InAl3P4 in P-4m2, tetragonal by LDA → hole mass (harmonic mean over directions) 0.306 m_e
Zn4GeSiO8 in I-4, +2.4% shear strain between [001] and [100] by LDA (remark: doubtful) → hole mass (harmonic mean over directions) 3.545 m_e